Computed values

[r2SCAN] orthorhombic zinc germanium nitride: vibrational free energy F_vib at T = 50 K = 77 meV/atom, vibrational free energy F_vib at T = 100 K = 76 meV/atom, vibrational free energy F_vib at T = 200 K = 69 meV/atom, vibrational free energy F_vib at T = 298 K = 54 meV/atom, vibrational free energy F_vib at T = 600 K = -22 meV/atom, vibrational free energy F_vib at T = 1000 K = -178 meV/atom
[r2SCAN+rVV10] rhombohedral C4Cl3CoGeO4 in No. 146: CBM effective mass = 2.42 m0
[r2SCAN with HSE06 band edges] 3C-aluminum nitride, vanadium-for-Al substitution: ZPL (e⁻ capture at q = +2) = 2.60 eV, relaxation energy for electron capture in charge state +2 = 0.74 eV, ⟨ħω⟩ (e⁻ capture, initial q = +2) = 99 meV, lower bound on the HR factor for electron capture at charge +2 = 7.5, peak emission energy Eem for electron capture at charge +2 (if radiative) = 1.86 eV
[LDA] CsSrAlI6 in P312 (remark: doubtful: it includes the strain energy of another functional's geometry): E_form = -1.47 eV per atom
[r2SCAN] rhombohedral Ir3Sn4 in No. 166: density of states at the Fermi level = 0.38 per eV per atom
[r2SCAN+rVV10 and r2SCAN] triclinic B2S5Sr2 in No. 1 (remark: signs depend on the cell's orientation): piezo constant e21 = -0.10 C/m2, piezo constant e22 = 0.03 C/m2, piezo constant e23 = 0.03 C/m2, piezo constant e24 = -0.05 C/m2, piezo constant e25 = -0.02 C/m2, piezo constant e26 = -0.01 C/m2
[r2SCAN] monoclinic Ag2F14MgZr2 in No. 12: total magnetic moment per atom = 0.00 Bohr magnetons per atom
[r2SCAN] trigonal CDy2N2O2 in No. 164 (remark: without LO-TO splitting): highest phonon wavenumber at q = 0 (without LO–TO splitting) = 2134 cm-1
[r2SCAN] tetragonal IrNi12Zn3 in No. 123: bulk modulus = 205 GPa
[r2SCAN] Ti4Ru5Zn in P4/mmm: bulk modulus = 222 GPa
[GW (G₀W₀@HSE06)] trigonal N2ScY in No. 164: calculated minimum direct energy gap = 1.655 eV
[r2SCAN+rVV10] monoclinic BrIOTl4 in No. 11: average volume per atom = 31.3 Å³ per atom
[DD-r2SCANH] cubic gold(I) sulfide (Au2S) in No. 224, +1.6% uniaxial strain parallel to [111]: calculated minimum direct energy gap = 3.242 eV
[r2SCAN+rVV10] monoclinic GeTe6Ti in No. 12: C11 = 31.0 GPa, C12 = 11.7 GPa, C13 = 10.6 GPa, C22 = 91.2 GPa, C23 = 16.9 GPa, C33 = 47.4 GPa
[WC] trigonal As2Cu2PbSr in No. 164, using the SrCaCu2As2 cell parameters: calculated E_gap = 0.00 eV
[r2SCAN] trigonal BaLaPd2Zn2 in No. 164: bulk modulus = 57 GPa
[r2SCAN with spin–orbit coupling] tetragonal Cs3F7Ge in No. 127, p-type transport: thermopower S with 1e+18 carriers/cm³ at 600 K = 838 uV/K, thermopower S with 1e+19 carriers/cm³ at 600 K = 640 uV/K, thermopower S with 1e+20 carriers/cm³ at 600 K = 441 uV/K, thermopower S with 1e+21 carriers/cm³ at 600 K = 240 uV/K
[r2SCAN] hexagonal Mg4RuY9 in No. 194: magnetisation μ0M = 0.035 T, spin polarisation at the Fermi level = -5 %
[PBEsol] hexagonal Cs2NaP in No. 194: hole effective mass (harmonic mean over directions) = 2.255 m0, VRH shear modulus G = 5.85 GPa, aggregate Young's modulus Y (VRH) = 14.34 GPa, single-crystal elastic constant C11 = 29.21 GPa, single-crystal elastic constant C12 = 10.48 GPa, single-crystal elastic constant C13 = 8.23 GPa
[PBEsol] Y3ScO6 in R-3, +2% uniaxial strain along [11-20] (remark: without LO-TO splitting): highest phonon wavenumber at q = 0 (without LO–TO splitting) = 618 cm-1
[HSE06] rhombohedral CGaLaO in No. 166: average volume per atom = 15.6 Å³ per atom
[r2SCAN] orthorhombic Al3Mo12Ni in No. 47: NN Mo–Mo separation = 2.45 Å, nearest-neighbour Mo–Ni distance = 2.73 Å, nearest-neighbour Mo–Al distance = 2.75 Å
[HLE17] B11 AgTi in No. 129, -1.6% uniaxial strain parallel to [110] (remark: doubtful): electronic DOS in a window of about ±0.2 eV centered on the Fermi energy = 0.790 states/eV per atom, average Fermi velocity = 2.472 10⁵ m/s
[r2SCAN shifted to the HSE06 gap] orthorhombic CCuO5Rb5 in No. 25: calculated energy difference ΔE (absorption onset minus band gap) = 0.79 eV, direct absorption edge (α = 10 μm⁻¹) = 4.11 eV, α_direct at λ = 589 nm = 0.00 per μm, theoretical maximum power conversion efficiency of a 0.5 μm thick solar cell from direct absorption = 4.1 %
[HSE06 with spin-orbit coupling] ZrSiO4 in I41/amd, on the r2SCAN structure: calculated minimum vertical gap between the valence and conduction bands = 6.73 eV
[r2SCAN+rVV10] single-layer MoS2/Nb(100) interface (remark: the sheet didn't stay whole): unrelaxed work of adhesion = 3.13 J/m^2, interlayer spacing at the contact = 2.05 Å, contact work function = 3.65 eV, vacuum level shift on adding the 2D layer = 1.29 eV
[r2SCAN+rVV10] monoclinic C10H10ClNO3 in No. 4: average Bader volume of C = 8.9 Å³, average Bader volume of H = 5.7 Å³, average Bader volume of O = 15.4 Å³, average Bader volume of N = 10.7 Å³, average Bader volume of Cl = 30.7 Å³
[r2SCAN with HSE06 band edges] Ba3NF3 in P21/m, O on N's site (remark: further charges may be stable): (+/0) CTL above the VBM = 2.26 eV, (+/0) CTL below the CBM = 0.01 eV
[r2SCAN+rVV10] monolayer PdSe2 on VN(100): unrelaxed work of adhesion = 1.00 J/m^2, interlayer spacing at the contact = 2.50 Å, contact work function = 3.78 eV, vacuum level shift on adding the 2D layer = 0.580 eV
[r2SCAN+rVV10] Hg8In in C2/m, (100) surface: E_surf = 0.43 J/m^2
[r2SCAN+rVV10] film of orthorhombic ScGe(010) on monoclinic VS4(11-1) (remark: this method failed a lab check: work of separation): separation work = 1.61 J/m^2
[r2SCAN] Ba2SrTaO6 in P21/c: fractional change in magnetic moment per fractional change in volume = 0.27, B = 103 GPa